At the r²SCAN+SOC level, AcGaF6 in R-3m shows a volume of the unit cell (hexagonal axes, Z = 3) of 306.5 Å³.
According to DFT-r2SCAN, TiMn$_{6}$Ge$_{6}$ in No. 35 has a unit cell volume of 383.5 Å³ and a number of atoms in the cell of 26.
According to DFT-HSE06, calcite-type ScBO$_{3}$ has a volume of the unit cell (hexagonal axes, Z = 6) of 300.3 Å³.
At the MACE-MPA-0 (machine-learned potential) level, AuBiO$_{2}$ in No. 12 shows a unit cell volume (16 atoms) of 296.8 Å³ and a volume per atom of 18.55 Å³.
According to SevenNet-0 (machine-learned potential), cubic BaPuO$_{3}$ has a volume of the conventional unit cell (Z = 1) of 86.04 Å³.
According to DFT-r2SCAN, Dy$_{4}$Ni$_{3}$Ir in No. 25 has a cell volume V of 160.4 Å³, a number of formula units Z of 1 and a volume per atom of 20.05 Å³.
According to DFT-r2SCAN, In$_{4}$Al$_{3}$N$_{6}$Sb in No. 160 has a unit cell volume (hexagonal axes) of 652.3 Å³ and a number of atoms in the cell of 42.
At the DFT-r2SCAN level, Ca$_{2}$FeNbO$_{6}$ in No. 15 shows a unit cell volume (Z = 8) of 937.6 Å³.
At the DFT-r2SCAN level, Na$_{4}$BaAs$_{2}$ in No. 166 shows a unit cell volume (hexagonal axes) of 566.0 Å³ and a number of formula units Z of 3.
At the DFT-PBE level, chalcopyrite MgSiP$_{2}$ in No. 122 shows a volume of the unit cell of 342.3 Å³ and a number of formula units Z of 4.
According to PET-MAD-S 1.6 (machine-learned potential), Cu7Cd in Fm-3m has a volume of the conventional unit cell (Z = 4) of 402.9 Å³.
According to DFT-PBEsol, antiperovskite Sc$_{3}$InN has a volume of the conventional unit cell (5 atoms) of 86.10 Å³ and a volume per atom of 17.22 Å³.
According to PET-OMAD-S (machine-learned potential), PbGeSi$_{4}$N$_{8}$ in No. 160 has a unit-cell volume (hexagonal axes) of 406.9 Å³ and a number of formula units Z of 3.
At the DFT-r2SCAN level, CuAlS2 in Pmn21 shows a unit cell volume (Z = 2) of 149.0 Å³.
According to DFT-PBE, MgVPI in P4/mmm has a unit-cell volume (Z = 1) of 85.86 Å³ and a volume per atom of 21.47 Å³.
According to DFT-r2SCAN, SrAgSn in No. 194 has a unit cell volume (6 atoms) of 173.4 Å³.
At the r²SCAN+SOC level, TaRu$_{5}$Si$_{4}$ in No. 123 shows a unit-cell volume of 129.9 Å³ and a number of formula units Z of 1.
According to DFT-HSE06, SnSeO$_{5}$ in No. 15 has a unit cell volume (28 atoms) of 406.7 Å³.
According to DFT-r2SCAN, Sr$_{2}$MgPd$_{4}$As$_{3}$ in No. 115 has a unit-cell volume (10 atoms) of 200.2 Å³ and a volume per atom of 20.02 Å³.
At the PBE+U level, Li8SnO6 in R-3 shows a volume of the unit cell (hexagonal axes, Z = 3) of 417.8 Å³.
According to DFT-r2SCAN, LuNpO$_{4}$ in No. 166 has a volume of the conventional unit cell (hexagonal axes, 18 atoms) of 222.5 Å³.
At the DFT-r2SCAN level, Be2PdSe2S in P-4m2 shows a unit-cell volume (Z = 2) of 212.6 Å³.
At the r²SCAN+rVV10 level, ZnSnWSe5 in P1 shows a volume of the conventional unit cell of 1517 Å³ and a number of atoms in the cell of 64.
According to PET-OMat-S (machine-learned potential), LaYC$_{4}$ in No. 65 has a unit cell volume (Z = 2) of 187.2 Å³.